DFT results

BeCaSiO4 in P-1, no. 2; DFT (r2SCAN); net moment per formula unit 0.00 μB
Nb15Mg32SbO72 in P3, no. 143; DFT (r2SCAN); net moment per formula unit 0.00 μB
Fe2P-type Pt2Ge; optB86b-vdW; net moment per formula unit 0.00 μB
CuCo in P-6m2, no. 187; DFT (PBE); net moment per formula unit 1.66 μB
Zr6RuCdZn in P-6; DFT (r2SCAN); net moment per formula unit 0.00 μB
ZnCu2SiO4 in C2/c, no. 15; DFT (r2SCAN); net moment per formula unit 0.00 μB
VCuBaF7 in C2, no. 5; PBE+U; net moment per formula unit 0.00 μB
CuZnRb2Cl6 in P-3m1, no. 164; DFT (PBEsol) (remark: another spin order may be lower); net moment per formula unit 1.0 μB
PbB2O4 in P2/c; DFT (r2SCAN); net moment per formula unit 0.00 μB
Co2CaGe2 in I4/mmm, no. 139; DFT (PBE); net moment per formula unit 0.00 μB
Ca6In2O in Fm-3m; DFT (r2SCAN); net moment per formula unit 1.76 μB
YbPuRu2 in R-3m; DFT (r2SCAN); net moment per formula unit 3.18 μB